orthorhombic ordered Si<sub>0.5</sub>Ge<sub>0.375</sub>Sn<sub>0.125</sub> in Amm2, #38 | HSE | conventional cell volume: 363.7 Å³ | number of atoms in the cell: 16
tetragonal W<sub>4</sub>MnSi<sub>2</sub> in I4/mcm, #140 | r²SCAN | conventional cell volume (56 atoms): 787.4 Å³ | volume per atom: 14.06 Å³
Cs2AgBiBr6 in Fm-3m | PET-OMAD-S (machine-learned potential) | conventional cell volume (Z = 4): 1400 Å³ | volume per atom: 35.00 Å³
tetragonal BVO<sub>4</sub> in I-4, #82 | AM05 | conventional cell volume (12 atoms): 183.6 Å³
LiTa3N4 in Pnnm | r²SCAN | conventional cell volume: 161.3 Å³ | number of formula units Z: 2
cotunnite-type CaH2 in Pnma | GGA-PBE | conventional cell volume (Z = 4): 142.6 Å³
hexagonal TaNb<sub>6</sub>N<sub>7</sub> in P-6m2, #187 | PET-MAD-S 1.6 (machine-learned potential) | conventional cell volume (Z = 1): 152.9 Å³ | volume per atom: 10.92 Å³
tetragonal Mg<sub>2</sub>CdZnSe<sub>4</sub> in P4/mmm, #123 | r2SCAN+rVV10 | conventional cell volume: 164.8 Å³ | number of formula units Z: 1 | volume per atom: 20.60 Å³
monoclinic Al<sub>3</sub>W<sub>2</sub>Mo in P2/m, #10 | PET-OMat-S (machine-learned potential) | conventional cell volume: 94.84 Å³ | number of formula units Z: 1 | volume per atom: 15.81 Å³
hexagonal Sr<sub>5</sub>Sb<sub>3</sub>H in P6<sub>3</sub>/mcm, #193 | GGA-PBE | conventional cell volume: 574.9 Å³ | number of atoms in the cell: 18
rhombohedral YAg<sub>3</sub>Cl<sub>6</sub> in R-3, #148 | r2SCAN+rVV10 | conventional cell volume (hexagonal axes): 738.0 Å³ | number of atoms in the cell: 30
monoclinic TiV<sub>2</sub>Ni<sub>7</sub> in C2/m, #12 | r²SCAN | conventional cell volume: 226.8 Å³ | number of atoms in the cell: 20
rhombohedral Fe<sub>3</sub>Ni<sub>5</sub> in R3m, #160 | r²SCAN | conventional cell volume (hexagonal axes): 265.3 Å³ | number of atoms in the cell: 24
orthorhombic YScSb<sub>2</sub> in Pmmn, #59 | r²SCAN | conventional cell volume: 221.6 Å³ | number of atoms in the cell: 8
Cr3Si-type Nb<sub>3</sub>Sb | rev-vdW-DF2 | conventional cell volume (8 atoms): 147.8 Å³
cubic Zr<sub>4</sub>Au<sub>4</sub>AlGa<sub>3</sub> in P-43m, #215 | r2SCAN+SOC | conventional cell volume: 245.6 Å³ | number of formula units Z: 1